Computed values

Calculations on Ca5MgTe6 (P31m, #157) with r2SCAN yield a volume of the conventional unit cell of 464.1 Å³ and a number of atoms in the cell of 12.
With HISS, we obtain for BiSbZr2 (R3m, #160) a unit cell volume (hexagonal axes) of 302.6 Å³ and a number of atoms in the cell of 12.
With PET-OMAD-S+D3(BJ) (machine-learned potential), we obtain for CF3I3Si (C2/m, #12) (remark: doubtful: it relaxed to a cell whose proportions differ from the given one's by over 8%) a unit cell volume (32 atoms) of 843.4 Å³.
With PBEsol, we obtain for GaGd3O (P-4m2, #115) a volume of the unit cell of 103.7 Å³ and a number of atoms in the cell of 5.